Within DFT (r2SCAN), AlSc$_{5}$N$_{6}$ in #12 is found to have a unit-cell volume of 263.2 Å³, a number of formula units Z of 2 and a volume per atom of 10.96 Å³.
Within DFT (r2SCAN), ordered K$_{0.5}$Na$_{0.5}$SrTiTaN$_{4}$ in #99 is found to have a unit-cell volume of 244.3 Å³ and a number of atoms in the cell of 16.
Cs2PtAu in P-3m1 was studied in r2SCAN+rVV10, where its unit-cell volume equals 146.0 Å³ and its number of atoms in the cell equals 4.
Li2CoTiO4 in P2/c was studied in r2SCAN+U, where its unit-cell volume (Z = 2) equals 145.9 Å³.